DFT-r2SCAN predicts that Cu6V2S4TeSe3 (Cm) ((001) biaxial strain, ε = -0.5%) has a longest Se bond length in the first coordination shell of 2.431 Å and an out-of-plane strain normal to (001) of 0.386 %.